{"compound": "β-Sr2SiO4", "space_group": "P21/c", "system": "Li on Sr's site, site 4e at 0.31 0.16 0.08", "method": "r²SCAN with HSE06 band edges", "remark": "further charges may be stable", "unpaired electrons (charge 0)": 1, "unpaired electrons (charge -1)": 0.00}
{"compound": "Cu2HgSnTe4", "space_group": "I-42m", "system": "Sb on Sn's site", "method": "r²SCAN+rVV10 with HSE06 band edges", "unpaired electrons (charge +1)": 0.00, "unpaired electrons (charge 0)": 1}
{"compound": "GeTa2O6", "space_group": "Cc, No. 9", "system": "N on the O site, site at 0.42 0.42 0.08, multiplicity 4, Wyckoff letter a", "method": "r²SCAN with HSE06 band edges", "unpaired electrons (charge +2)": 1, "unpaired electrons (charge +1)": 0.00, "unpaired electrons (charge 0)": 1, "unpaired electrons (charge -1)": 0.00}
{"compound": "Sc2SeS2", "space_group": "Immm, No. 71", "system": "N on the Se site", "method": "r²SCAN with HSE06 band edges", "remark": "further charges may be stable", "unpaired electrons (charge 0)": 1, "unpaired electrons (charge -1)": 0.00}
{"compound": "ordered W0.5Mo0.5S2", "space_group": "P-3m1, No. 164", "system": "Re on the Mo site", "method": "r²SCAN+rVV10 with HSE06 band edges", "unpaired electrons (charge +1)": 0.00, "unpaired electrons (charge 0)": 1, "unpaired electrons (charge -1)": 0.00}
{"compound": "Cd2(SO4)(OH)2", "space_group": "C2/c", "system": "N on O's site, site 8f at 0.11 0.42 0.41", "method": "r²SCAN with HSE06 band edges", "unpaired electrons (charge +1)": 2, "unpaired electrons (charge 0)": 1, "unpaired electrons (charge -1)": 0.00}
{"compound": "double perovskite Ba2ZnMoO6", "system": "La on the Ba site", "method": "r²SCAN with HSE06 band edges", "remark": "further charges may be stable", "unpaired electrons (charge +1)": 0.00, "unpaired electrons (charge 0)": 1}
{"compound": "MgBeSi2P4", "space_group": "I-4, No. 82", "system": "Li on the Be site", "method": "r²SCAN with HSE06 band edges", "remark": "further charges may be stable", "unpaired electrons (charge 0)": 1, "unpaired electrons (charge -1)": 0.00}
{"compound": "AgGaP2Se6", "space_group": "P-31c, No. 163", "system": "S on the Se site", "method": "r²SCAN+rVV10 with HSE06 band edges", "unpaired electrons (charge +1)": 1, "unpaired electrons (charge 0)": 0.00}
{"compound": "2H-WS2", "space_group": "P6_3/mmc, No. 194", "system": "interstitial Fe atom", "method": "r²SCAN+rVV10 with HSE06 band edges", "unpaired electrons (charge +1)": 3, "unpaired electrons (charge 0)": 2, "unpaired electrons (charge -1)": 1, "unpaired electrons (charge -2)": 0.00}
{"compound": "Ag2SnTeS2", "space_group": "Imm2", "system": "Ag on Sn's site", "method": "r²SCAN+rVV10 with HSE06 band edges", "remark": "further charges may be stable", "unpaired electrons (charge 0)": 3, "unpaired electrons (charge -1)": 2, "unpaired electrons (charge -2)": 1}
{"compound": "LaCuSe2", "space_group": "P2_1/c, No. 14", "system": "Zr on the La site", "method": "r²SCAN with HSE06 band edges", "remark": "further charges may be stable", "unpaired electrons (charge +1)": 0.00, "unpaired electrons (charge 0)": 1}
{"compound": "Lu2WO6", "space_group": "P2_12_12_1, No. 19", "system": "W self-interstitial", "method": "r²SCAN with HSE06 band edges", "remark": "further charges may be stable; From another starting structure this defect rearranged the whole cell, so a lower form exists, its energies are upper limits, and its levels may be wrong", "unpaired electrons (charge +6)": 0.00, "unpaired electrons (charge +5)": 1, "unpaired electrons (charge +2)": 0.00, "unpaired electrons (charge +1)": 1, "unpaired electrons (charge 0)": 0.00}
{"compound": "ordered In0.125Ga0.875N", "space_group": "Cm, No. 8", "system": "C on the N site, site at 0.69 0 0.0, multiplicity 2, Wyckoff letter a", "method": "r²SCAN with HSE06 band edges", "remark": "further charges may be stable", "unpaired electrons (charge 0)": 1, "unpaired electrons (charge -1)": 0.00}
{"compound": "ScGa3N4", "space_group": "Cm", "system": "Ga on N's site, site 2a at 0.31 0 0.3", "method": "r²SCAN with HSE06 band edges", "remark": "further charges may be stable", "unpaired electrons (charge +4)": 0.00, "unpaired electrons (charge +3)": 1, "unpaired electrons (charge +2)": 0.00, "unpaired electrons (charge +1)": 1, "unpaired electrons (charge 0)": 2, "unpaired electrons (charge -1)": 1}
{"compound": "ordered Sr0.25Ca0.75Te", "space_group": "Cmmm, No. 65", "system": "La on the Sr site", "method": "r²SCAN+rVV10 with HSE06 band edges", "unpaired electrons (charge +1)": 0.00, "unpaired electrons (charge 0)": 1}
{"compound": "Ba5SnTe6", "space_group": "C2/m, No. 12", "system": "Ba self-interstitial", "method": "r²SCAN+rVV10 with HSE06 band edges", "remark": "further charges may be stable", "unpaired electrons (charge +2)": 0.00, "unpaired electrons (charge +1)": 1, "unpaired electrons (charge 0)": 0.00}
{"compound": "BaBi2O4", "space_group": "C2/m", "system": "interstitial O", "method": "r²SCAN+rVV10 with HSE06 band edges", "remark": "further charges may be stable", "unpaired electrons (charge 0)": 0.00, "unpaired electrons (charge -1)": 1, "unpaired electrons (charge -2)": 0.00}
{"compound": "InSiTe3", "space_group": "P-31m, No. 162", "system": "Te-site vacancy", "method": "r²SCAN+rVV10 with HSE06 band edges", "unpaired electrons (charge +2)": 0.00, "unpaired electrons (charge +1)": 1, "unpaired electrons (charge 0)": 0.00}
{"compound": "ZnInAlO4", "space_group": "Cmcm, No. 63", "system": "Zn-site vacancy", "method": "r²SCAN with HSE06 band edges", "unpaired electrons (charge 0)": 2, "unpaired electrons (charge -1)": 1, "unpaired electrons (charge -2)": 0.00}
{"compound": "zircon-type TbPO4", "system": "N on the O site", "method": "r²SCAN with HSE06 band edges", "unpaired electrons (charge +1)": 2, "unpaired electrons (charge 0)": 1, "unpaired electrons (charge -1)": 0.00}
{"compound": "ZnSO4", "space_group": "Pnma, No. 62", "system": "C on the O site, 8d site (0.12, 0.07, 0.33)", "method": "r²SCAN with HSE06 band edges", "remark": "further charges may be stable; By its imaginary polar vibration the perfect crystal would distort at 0 K, and these numbers are for the undistorted form", "unpaired electrons (charge +2)": 0.00, "unpaired electrons (charge +1)": 1, "unpaired electrons (charge 0)": 0.00, "unpaired electrons (charge -2)": 0.00}
{"compound": "zinc-blende Ge0.5Si0.5", "system": "Co on the Ge site", "method": "r²SCAN with HSE06 band edges", "unpaired electrons (charge +1)": 0.00, "unpaired electrons (charge 0)": 1, "unpaired electrons (charge -2)": 1}
{"compound": "Sc2W3O12", "space_group": "Pbcn, No. 60", "system": "F on the O site, 8d site (0.17, 0.36, 0.2)", "method": "r²SCAN with HSE06 band edges", "unpaired electrons (charge +1)": 0.00, "unpaired electrons (charge 0)": 1, "unpaired electrons (charge -1)": 0.00}
{"compound": "calcite-type InBO3", "system": "B-site vacancy", "method": "r²SCAN with HSE06 band edges", "remark": "further charges may be stable", "unpaired electrons (charge +2)": 1, "unpaired electrons (charge +1)": 0.00, "unpaired electrons (charge -1)": 0.00, "unpaired electrons (charge -2)": 1, "unpaired electrons (charge -3)": 0.00}
{"compound": "Y6WO12", "space_group": "R-3, No. 148", "system": "Zr on the Y site", "method": "r²SCAN with HSE06 band edges", "remark": "further charges may be stable", "unpaired electrons (charge +1)": 0.00, "unpaired electrons (charge 0)": 1}
{"compound": "La3ONS2", "space_group": "C2/m", "system": "P on S's site, site 4i at 0.37 0 0.52", "method": "r²SCAN with HSE06 band edges", "remark": "further charges may be stable", "unpaired electrons (charge +2)": 1, "unpaired electrons (charge +1)": 0.00, "unpaired electrons (charge -1)": 0.00}
{"compound": "ThNBr", "space_group": "P4/nmm", "system": "Mn on Th's site", "method": "r²SCAN+rVV10 with HSE06 band edges", "remark": "further charges may be stable", "unpaired electrons (charge +2)": 1, "unpaired electrons (charge +1)": 2, "unpaired electrons (charge -1)": 4, "unpaired electrons (charge -2)": 5}
{"compound": "Sr6Y2Ga4O15", "space_group": "C2, No. 5", "system": "Mg on the Y site", "method": "r²SCAN with HSE06 band edges", "unpaired electrons (charge +1)": 0.00, "unpaired electrons (charge 0)": 1, "unpaired electrons (charge -1)": 0.00}
{"compound": "YTa3O9", "space_group": "P2_1/m, No. 11", "system": "O-site vacancy, Wyck. 2e, frac. coords [0.1, 0.25, 0.98]", "method": "r²SCAN with HSE06 band edges", "remark": "further charges may be stable; By its imaginary polar vibration the perfect crystal would distort at 0 K, and these numbers are for the undistorted form", "unpaired electrons (charge +2)": 0.00, "unpaired electrons (charge +1)": 1}
{"compound": "BiGaTeO6", "space_group": "P312, No. 149", "system": "Pb on the Bi site", "method": "r²SCAN with HSE06 band edges", "unpaired electrons (charge +1)": 0.00, "unpaired electrons (charge 0)": 1, "unpaired electrons (charge -1)": 0.00}
{"compound": "NaCl-type SrO", "system": "Fe on the Sr site", "method": "r²SCAN with HSE06 band edges", "unpaired electrons (charge +3)": 3, "unpaired electrons (charge +2)": 4, "unpaired electrons (charge +1)": 5, "unpaired electrons (charge 0)": 4, "unpaired electrons (charge -1)": 3}